1. cubic perovskite CsYbF3 [Pm-3m]: HSE06 + SOC intrinsic carrier concentration ni at T = 900 K 4e+17 cm^-3
2. CdGa4As4S [R3m, rhombohedral]: r2SCAN + SOC (remark: The undoped crystal's own electrons and holes change the coefficient by 10 μV/K or more up to 10¹⁸ per cm³ at 900 K, and the second set's often at heavier doping and lower temperature too. Those values hang on the gap, and on giving electrons and holes the same relaxation time. r2SCAN usually makes a gap too narrow. HSE06 gives these bands a gap of 1.17 eV) intrinsic carrier concentration ni at T = 600 K 3.4e+15 cm^-3, intrinsic carrier concentration ni at T = 900 K 8.9e+16 cm^-3
3. Ca4Bi2O [I4/mmm]: r2SCAN + SOC (remark: The undoped crystal's own electrons and holes change the coefficient by 10 μV/K or more up to 10¹⁸ per cm³ at 900 K, and the second set's often at heavier doping and lower temperature too. Those values hang on the gap, and on giving electrons and holes the same relaxation time. r2SCAN usually makes a gap too narrow. HSE06 gives these bands a gap of 0.87 eV) intrinsic carrier concentration ni at T = 300 K 1.5e+13 cm^-3, intrinsic carrier concentration ni at T = 600 K 2.9e+16 cm^-3, intrinsic carrier concentration ni at T = 900 K 5e+17 cm^-3
4. Ca3In2P4 [Pnnm, orthorhombic]: r2SCAN + SOC intrinsic carrier concentration ni at T = 600 K 5.8e+14 cm^-3, intrinsic carrier concentration ni at T = 900 K 5.3e+16 cm^-3
5. TeSe2 [C2, monoclinic]: r2SCAN + SOC (remark: The undoped crystal's own electrons and holes change the coefficient by 10 μV/K or more up to 10¹⁹ per cm³ at 900 K, and the second set's often at heavier doping and lower temperature too. Those values hang on the gap, and on giving electrons and holes the same relaxation time. r2SCAN usually makes a gap too narrow. HSE06 gives these bands a gap of 1.05 eV) intrinsic carrier concentration ni at T = 600 K 5e+16 cm^-3, intrinsic carrier concentration ni at T = 900 K 1.2e+18 cm^-3
6. NaNbN2 [R-3m, rhombohedral]: HSE06 + SOC intrinsic carrier concentration ni at T = 900 K 1.3e+15 cm^-3
7. In2AlSb3 [I-4m2, tetragonal]: r2SCAN + SOC (remark: The undoped crystal's own electrons and holes change the coefficient by 10 μV/K or more up to 10¹⁹ per cm³ at 900 K, and the second set's often at heavier doping and lower temperature too. Those values hang on the gap, and on giving electrons and holes the same relaxation time. r2SCAN usually makes a gap too narrow. HSE06 gives these bands a gap of 0.70 eV) intrinsic carrier concentration ni at T = 300 K 6.6e+13 cm^-3, intrinsic carrier concentration ni at T = 600 K 3.3e+16 cm^-3, intrinsic carrier concentration ni at T = 900 K 4.8e+17 cm^-3
8. SbSiSe3 [R-3, rhombohedral]: HSE06 + SOC intrinsic carrier concentration ni at T = 600 K 3.9e+15 cm^-3, intrinsic carrier concentration ni at T = 900 K 1.6e+17 cm^-3
9. Tl2PdSe2 [Pbam, orthorhombic]: r2SCAN + SOC (remark: The undoped crystal's own electrons and holes change the coefficient by 10 μV/K or more up to 10²⁰ per cm³ at 300 K, up to 10²⁰ at 600 K and up to 10²¹ at 900 K, and the second set's often at heavier doping and lower temperature too. Those values, of which some even have their sign reversed, hang on the overlap, and on giving electrons and holes the same relaxation time. r2SCAN can close a real gap. HSE06 gives these bands a gap of 0.11 eV) intrinsic carrier concentration ni at T = 300 K 1.2e+20 cm^-3, intrinsic carrier concentration ni at T = 600 K 1.8e+20 cm^-3, intrinsic carrier concentration ni at T = 900 K 2.8e+20 cm^-3
10. ordered W0.25Mo0.75Te0.5Se1.5 [P3m1, trigonal]: r2SCAN + SOC (remark: The undoped crystal's own electrons and holes change the coefficient by 10 μV/K or more up to 10¹⁸ per cm³ at 600 K and up to 10²⁰ at 900 K, and the second set's often at heavier doping and lower temperature too. Those values, of which some even have their sign reversed, hang on the gap, and on giving electrons and holes the same relaxation time. r2SCAN usually makes a gap too narrow. HSE06 gives these bands a gap of 0.83 eV) intrinsic carrier concentration ni at T = 300 K 7.5e+14 cm^-3, intrinsic carrier concentration ni at T = 600 K 6.3e+17 cm^-3, intrinsic carrier concentration ni at T = 900 K 8.2e+18 cm^-3
11. SiP2Se6 [R3, rhombohedral]: r2SCAN + SOC (remark: The undoped crystal's own electrons and holes change the coefficient by 10 μV/K or more up to 10¹⁸ per cm³ at 900 K, and the second set's often at heavier doping and lower temperature too. Those values hang on the gap, and on giving electrons and holes the same relaxation time. r2SCAN usually makes a gap too narrow. HSE06 gives these bands a gap of 1.72 eV) intrinsic carrier concentration ni at T = 900 K 6.5e+16 cm^-3
12. Cu2ZrTe3 [C2/m, monoclinic]: HSE06 + SOC intrinsic carrier concentration ni at T = 300 K 3.5e+17 cm^-3, intrinsic carrier concentration ni at T = 600 K 5.9e+18 cm^-3, intrinsic carrier concentration ni at T = 900 K 2e+19 cm^-3